Calculated properties

- K2NiF4-type C2S, holes: HSE06 with spin–orbit coupling maximum PF/τ at room temperature 18 ×10¹⁰ W/(m K² s), maximum PF/τ at 600 K 42 ×10¹⁰ W/(m K² s), maximum PF/τ at 900 K 61 ×10¹⁰ W/(m K² s)
- Be2SnGeAs4 [I-4], holes: HSE06 with spin–orbit coupling peak relaxation-time-normalized power factor at room temperature with S at least 100 μV K⁻¹ in absolute value 5.8 ×10¹⁰ W/(m K² s), peak relaxation-time-normalized power factor at 600 K with S at least 100 μV K⁻¹ in absolute value 24 ×10¹⁰ W/(m K² s), peak relaxation-time-normalized power factor at 900 K with S at least 100 μV K⁻¹ in absolute value 51 ×10¹⁰ W/(m K² s)
- ZrMo2O8 [C2/c], holes: r2SCAN with spin–orbit coupling maximum PF/τ at room temperature 14 ×10¹⁰ W/(m K² s), maximum PF/τ at 600 K 18 ×10¹⁰ W/(m K² s), maximum PF/τ at 900 K 18 ×10¹⁰ W/(m K² s)
- disodium peroxide [P-62m], n-type conduction: HSE06 with spin–orbit coupling maximum PF/τ at room temperature 4.1 ×10¹⁰ W/(m K² s), maximum PF/τ at 600 K 12 ×10¹⁰ W/(m K² s), maximum PF/τ at 900 K 22 ×10¹⁰ W/(m K² s)
- YCuZnAs2 [P3m1], n-type conduction: r2SCAN with spin–orbit coupling (remark: The undoped crystal's own electrons and holes change the coefficient by 10 μV/K or more up to 10¹⁸ per cm³ at 300 K, up to 10¹⁹ at 600 K and up to 10²⁰ at 900 K, and the second set's often at heavier doping and lower temperature too. Those values, of which some even have their sign reversed, hang on the gap, and on giving electrons and holes the same relaxation time. r2SCAN usually makes a gap too narrow. HSE06 gives these bands a gap of 0.37 eV) maximum PF/τ at room temperature 22 ×10¹⁰ W/(m K² s), maximum PF/τ at 600 K 60 ×10¹⁰ W/(m K² s), maximum PF/τ at 900 K 99 ×10¹⁰ W/(m K² s)
- NaErS2 [R-3m], n-type conduction: HSE06 maximum PF/τ at room temperature 12 ×10¹⁰ W/(m K² s), maximum PF/τ at 600 K 34 ×10¹⁰ W/(m K² s), maximum PF/τ at 900 K 62 ×10¹⁰ W/(m K² s)
- lithia [Pnma], n-type conduction: HSE06 with spin–orbit coupling maximum PF/τ at room temperature 3.6 ×10¹⁰ W/(m K² s), maximum PF/τ at 600 K 10 ×10¹⁰ W/(m K² s), maximum PF/τ at 900 K 18 ×10¹⁰ W/(m K² s)
- Cd4Te2SeS [I-42m], holes: r2SCAN with spin–orbit coupling (remark: The undoped crystal's own electrons and holes change the coefficient by 10 μV/K or more up to 10¹⁸ per cm³ at 900 K, and the second set's often at heavier doping and lower temperature too. Those values hang on the gap, and on giving electrons and holes the same relaxation time. r2SCAN usually makes a gap too narrow. HSE06 gives these bands a gap of 1.16 eV) maximum PF/τ at room temperature 6.0 ×10¹⁰ W/(m K² s), maximum PF/τ at 600 K 23 ×10¹⁰ W/(m K² s), maximum PF/τ at 900 K 43 ×10¹⁰ W/(m K² s)
- CIPS (CuInP2S6) [Cc], electrons: r2SCAN with spin–orbit coupling peak relaxation-time-normalized power factor at room temperature with S at least 100 μV K⁻¹ in absolute value 2.7 ×10¹⁰ W/(m K² s)
- ordered Sr0.8Ca0.2F2 [I4/m], n-type conduction: r2SCAN with spin–orbit coupling maximum PF/τ at room temperature 3.1 ×10¹⁰ W/(m K² s), maximum PF/τ at 600 K 8.5 ×10¹⁰ W/(m K² s), maximum PF/τ at 900 K 15 ×10¹⁰ W/(m K² s)
- ordered Ba0.5Sr0.5Te [R-3m], holes: r2SCAN with spin–orbit coupling maximum PF/τ at room temperature 5.9 ×10¹⁰ W/(m K² s), maximum PF/τ at 600 K 16 ×10¹⁰ W/(m K² s), maximum PF/τ at 900 K 30 ×10¹⁰ W/(m K² s)
- potassium hexahydroxyplumbate [R-3], holes: r2SCAN with spin–orbit coupling maximum PF/τ at room temperature 21 ×10¹⁰ W/(m K² s), maximum PF/τ at 600 K 25 ×10¹⁰ W/(m K² s), maximum PF/τ at 900 K 24 ×10¹⁰ W/(m K² s)
- HfTi2Pd4As4 [Pm], n-type conduction: r2SCAN with spin–orbit coupling (remark: The undoped crystal's own electrons and holes change the coefficient by 10 μV/K or more up to 10²¹ per cm³ at 300 K, up to 10²¹ at 600 K and up to 10²¹ at 900 K, and the second set's often at heavier doping and lower temperature too. Those values, of which some even have their sign reversed, hang on the overlap, and on giving electrons and holes the same relaxation time. r2SCAN can close a real gap. HSE06 gives these bands no gap) maximum PF/τ at room temperature 3.0 ×10¹⁰ W/(m K² s), maximum PF/τ at 600 K 2.7 ×10¹⁰ W/(m K² s), maximum PF/τ at 900 K 0.36 ×10¹⁰ W/(m K² s)
- Hg3S2F2 [I213], holes: r2SCAN with spin–orbit coupling maximum PF/τ at room temperature 15 ×10¹⁰ W/(m K² s), maximum PF/τ at 600 K 17 ×10¹⁰ W/(m K² s), maximum PF/τ at 900 K 17 ×10¹⁰ W/(m K² s)
- MgGa2Se2S2 [R-3m], holes: r2SCAN with spin–orbit coupling maximum PF/τ at room temperature 12 ×10¹⁰ W/(m K² s), maximum PF/τ at 600 K 26 ×10¹⁰ W/(m K² s), maximum PF/τ at 900 K 40 ×10¹⁰ W/(m K² s)
- dipotassium magnesium dicarbonate [R-3m], n-type conduction: HSE06 with spin–orbit coupling maximum PF/τ at room temperature 4.2 ×10¹⁰ W/(m K² s), maximum PF/τ at 600 K 12 ×10¹⁰ W/(m K² s), maximum PF/τ at 900 K 20 ×10¹⁰ W/(m K² s)
- Ag2In2GeSe6 [Cc], holes: HSE06 with spin–orbit coupling maximum PF/τ at room temperature 7.0 ×10¹⁰ W/(m K² s), maximum PF/τ at 600 K 17 ×10¹⁰ W/(m K² s), maximum PF/τ at 900 K 25 ×10¹⁰ W/(m K² s)
- sodium metathioborate [R-3c], n-type conduction: HSE06 with spin–orbit coupling maximum PF/τ at room temperature 19 ×10¹⁰ W/(m K² s), maximum PF/τ at 600 K 24 ×10¹⁰ W/(m K² s), maximum PF/τ at 900 K 26 ×10¹⁰ W/(m K² s)
- Ag2SiTe3 [Cmc2_1], holes: r2SCAN with spin–orbit coupling (remark: The undoped crystal's own electrons and holes change the coefficient by 10 μV/K or more up to 10¹⁹ per cm³ at 900 K, and the second set's often at heavier doping and lower temperature too. Those values hang on the gap, and on giving electrons and holes the same relaxation time. r2SCAN usually makes a gap too narrow. HSE06 gives these bands a gap of 1.12 eV) maximum PF/τ at room temperature 8.0 ×10¹⁰ W/(m K² s), maximum PF/τ at 600 K 20 ×10¹⁰ W/(m K² s), maximum PF/τ at 900 K 29 ×10¹⁰ W/(m K² s)
- Ca3MoO6 [C2/m], holes: r2SCAN with spin–orbit coupling (remark: The holes are so heavy that they may hop rather than move in bands, which the calculation assumes) maximum PF/τ at room temperature 19 ×10¹⁰ W/(m K² s), maximum PF/τ at 600 K 23 ×10¹⁰ W/(m K² s), maximum PF/τ at 900 K 25 ×10¹⁰ W/(m K² s)
- SrLaScO4 [Cmc2_1], n-type conduction: HSE06 with spin–orbit coupling peak relaxation-time-normalized power factor at room temperature with S at least 100 μV K⁻¹ in absolute value 6.5 ×10¹⁰ W/(m K² s), peak relaxation-time-normalized power factor at 600 K with S at least 100 μV K⁻¹ in absolute value 23 ×10¹⁰ W/(m K² s)
- CaBiO3 [R3], n-type conduction: r2SCAN with spin–orbit coupling (remark: The undoped crystal's own electrons and holes change the coefficient by 10 μV/K or more up to 10¹⁸ per cm³ at 900 K, and the second set's often at heavier doping and lower temperature too. Those values hang on the gap, and on giving electrons and holes the same relaxation time. r2SCAN usually makes a gap too narrow. HSE06 gives these bands a gap of 1.66 eV) maximum PF/τ at room temperature 11 ×10¹⁰ W/(m K² s), maximum PF/τ at 600 K 29 ×10¹⁰ W/(m K² s), maximum PF/τ at 900 K 45 ×10¹⁰ W/(m K² s)
- calcium titanium sulfide [Pnma], holes: HSE06 with spin–orbit coupling maximum PF/τ at room temperature 5.9 ×10¹⁰ W/(m K² s), maximum PF/τ at 600 K 22 ×10¹⁰ W/(m K² s), maximum PF/τ at 900 K 39 ×10¹⁰ W/(m K² s)
- LaInSe2 [Amm2], n-type conduction: HSE06 with spin–orbit coupling peak relaxation-time-normalized power factor at 900 K with S at least 100 μV K⁻¹ in absolute value 37 ×10¹⁰ W/(m K² s)